Simulation summary

1. Cd3BeSe4 (I-42m), carriers: holes: PBEsol, with HSE06's band energies relative contribution of acoustic modes to the resistivity of holes, to the nearest 5% 5 %, hole DOS effective mass from the HSE06 band structure 0.62 m_0
2. SrPo (Fm-3m): PBEsol, with HSE06's band energies relative contribution of acoustic modes to the resistivity of holes, to the nearest 5% 0.00 %, hole transport relaxation time τ_h 21 fs, full-matrix-element hole mobility along the axis where it is largest 92 cm²/Vs, abs(S) at n_h = 10¹⁸ cm⁻³ (same model) 410 uV/K, hole DOS effective mass from the HSE06 band structure 0.54 m_0, p-type weighted mobility μ_p(m_d*/m_0)^(3/2) 37 cm²/Vs
3. pyrite-type CdS2 (Pa-3, cubic): PBEsol, with HSE06's band energies relative contribution of acoustic modes to the resistivity of holes, to the nearest 5% 5 %, hole transport relaxation time τ_h 13 fs, full-matrix-element hole mobility along the axis where it is largest 38 cm²/Vs, abs(S) at n_h = 10¹⁸ cm⁻³ (same model) 520 uV/K, hole DOS effective mass from the HSE06 band structure 1.46 m_0, p-type weighted mobility μ_p(m_d*/m_0)^(3/2) 68 cm²/Vs